Computed values

Task: estimate the r2SCAN result for CaSn(PO4)2 (P-3).
Answer: 15 component of the elastic stiffness tensor in Voigt notation 6.3 GPa

Task: estimate the r2SCAN+rVV10 result for Ge3TeSe2 (P21/m).
Answer: 44 component of the elastic stiffness tensor in Voigt notation 30.4 GPa, 55 component of the elastic stiffness tensor in Voigt notation 15.9 GPa, 66 component of the elastic stiffness tensor in Voigt notation 17.9 GPa, 15 component of the elastic stiffness tensor in Voigt notation 5.0 GPa, 25 component of the elastic stiffness tensor in Voigt notation -7.7 GPa and 35 component of the elastic stiffness tensor in Voigt notation -0.9 GPa

Q: What does r2SCAN give for V3CrC (C2/m)?
A: The 11 component of the elastic stiffness tensor in Voigt notation is 340 GPa, the 12 component of the elastic stiffness tensor in Voigt notation is 109 GPa, the 13 component of the elastic stiffness tensor in Voigt notation is 79.8 GPa, the 22 component of the elastic stiffness tensor in Voigt notation is 386 GPa, the 23 component of the elastic stiffness tensor in Voigt notation is 91.8 GPa and the 33 component of the elastic stiffness tensor in Voigt notation is 361 GPa.

Q: What does r2SCAN give for AuAsO₃ (C2/m)?
A: The 46 component of the elastic stiffness tensor in Voigt notation is 3.9 GPa.

Q: What does r2SCAN+rVV10 give for CH4LiO3P (P21/c)?
A: The 46 component of the elastic stiffness tensor in Voigt notation is -1.3 GPa.

Q: What does r2SCAN give for Y₆P₂Se₃S (C2/m)?
A: The 11 component of the elastic stiffness tensor in Voigt notation is 194 GPa, the 12 component of the elastic stiffness tensor in Voigt notation is 28.0 GPa, the 13 component of the elastic stiffness tensor in Voigt notation is 36.0 GPa, the 22 component of the elastic stiffness tensor in Voigt notation is 159 GPa, the 23 component of the elastic stiffness tensor in Voigt notation is 73.2 GPa and the 33 component of the elastic stiffness tensor in Voigt notation is 147 GPa.

Q: What does r2SCAN give for Ca3Au4Bi (R-3m)?
A: The 11 component of the elastic stiffness tensor in Voigt notation is 85.7 GPa, the 12 component of the elastic stiffness tensor in Voigt notation is 50.0 GPa, the 13 component of the elastic stiffness tensor in Voigt notation is 37.8 GPa, the 33 component of the elastic stiffness tensor in Voigt notation is 84.5 GPa, the 44 component of the elastic stiffness tensor in Voigt notation is 17.0 GPa and the 14 component of the elastic stiffness tensor in Voigt notation is -5.9 GPa.

Task: estimate the r2SCAN result for Ti6C5 (C2/m).
Answer: 44 component of the elastic stiffness tensor in Voigt notation 173 GPa, 55 component of the elastic stiffness tensor in Voigt notation 176 GPa, 66 component of the elastic stiffness tensor in Voigt notation 169 GPa, 15 component of the elastic stiffness tensor in Voigt notation -5.6 GPa, 25 component of the elastic stiffness tensor in Voigt notation 11.7 GPa and 35 component of the elastic stiffness tensor in Voigt notation 1.7 GPa

Task: estimate the r2SCAN result for Y₃CuGeSe₇ (P6₃).
Answer: 11 component of the elastic stiffness tensor in Voigt notation 108 GPa, 12 component of the elastic stiffness tensor in Voigt notation 37.6 GPa, 13 component of the elastic stiffness tensor in Voigt notation 45.0 GPa, 33 component of the elastic stiffness tensor in Voigt notation 54.5 GPa and 44 component of the elastic stiffness tensor in Voigt notation 31.7 GPa

Q: What does r2SCAN+rVV10 give for SrCaNi (P2₁/m)?
A: The 44 component of the elastic stiffness tensor in Voigt notation is 1.7 GPa, the 55 component of the elastic stiffness tensor in Voigt notation is 12.6 GPa, the 66 component of the elastic stiffness tensor in Voigt notation is 22.1 GPa, the 15 component of the elastic stiffness tensor in Voigt notation is -3.3 GPa, the 25 component of the elastic stiffness tensor in Voigt notation is 1.9 GPa and the 35 component of the elastic stiffness tensor in Voigt notation is 1.0 GPa.

Task: estimate the r2SCAN result for Hf4Zn2CN (P-3m1).
Answer: 11 component of the elastic stiffness tensor in Voigt notation 299 GPa, 12 component of the elastic stiffness tensor in Voigt notation 85.9 GPa, 13 component of the elastic stiffness tensor in Voigt notation 71.3 GPa, 33 component of the elastic stiffness tensor in Voigt notation 238 GPa, 44 component of the elastic stiffness tensor in Voigt notation 63.3 GPa and 14 component of the elastic stiffness tensor in Voigt notation -2.4 GPa

Q: What does r2SCAN give for TlLu(CO₃)₂ (C2/c)?
A: The 46 component of the elastic stiffness tensor in Voigt notation is 5.5 GPa.

Task: estimate the r2SCAN result for ScTi₄Fe₅ (P4/mmm).
Answer: 11 component of the elastic stiffness tensor in Voigt notation 387 GPa, 12 component of the elastic stiffness tensor in Voigt notation 91.3 GPa, 13 component of the elastic stiffness tensor in Voigt notation 89.1 GPa, 33 component of the elastic stiffness tensor in Voigt notation 377 GPa, 44 component of the elastic stiffness tensor in Voigt notation 81.4 GPa and 66 component of the elastic stiffness tensor in Voigt notation 83.1 GPa

Q: What does r2SCAN+rVV10 give for KAlH₄P₄O₁₄ (P1̄)?
A: The 11 component of the elastic stiffness tensor in Voigt notation is 88.6 GPa, the 12 component of the elastic stiffness tensor in Voigt notation is 22.8 GPa, the 13 component of the elastic stiffness tensor in Voigt notation is 28.6 GPa, the 22 component of the elastic stiffness tensor in Voigt notation is 87.5 GPa, the 23 component of the elastic stiffness tensor in Voigt notation is 35.2 GPa and the 33 component of the elastic stiffness tensor in Voigt notation is 82.3 GPa.

Task: estimate the r2SCAN result for TaMnSi (Amm2).
Answer: 11 component of the elastic stiffness tensor in Voigt notation 238 GPa, 12 component of the elastic stiffness tensor in Voigt notation 139 GPa, 13 component of the elastic stiffness tensor in Voigt notation 133 GPa, 22 component of the elastic stiffness tensor in Voigt notation 273 GPa, 23 component of the elastic stiffness tensor in Voigt notation 72.2 GPa and 33 component of the elastic stiffness tensor in Voigt notation 320 GPa

Task: estimate the r2SCAN+rVV10 result for C₃₂H₃₆FeN₄ (P1̄).
Answer: 44 component of the elastic stiffness tensor in Voigt notation 4.4 GPa, 55 component of the elastic stiffness tensor in Voigt notation 4.2 GPa, 66 component of the elastic stiffness tensor in Voigt notation 13.0 GPa, 14 component of the elastic stiffness tensor in Voigt notation -3.1 GPa, 15 component of the elastic stiffness tensor in Voigt notation -2.1 GPa and 16 component of the elastic stiffness tensor in Voigt notation 6.1 GPa